{"formula": "orthorhombic Be4Si2O7(OH)2", "sg": "Cmc2_1, No. 36", "xc": "r2SCAN", "average electron effective mass [m₀]": 0.53}
{"formula": "monoclinic Cs3InS3", "sg": "C2/m, No. 12", "xc": "r2SCAN+rVV10", "average electron effective mass [m₀]": 0.37}